Simulation summary

With DFT (PBEsol), we obtain for monoclinic Rb2Li3I5 (rubidium lithium iodide) (C2/m, monoclinic) an average volume per atom of 35.1 A^3/atom.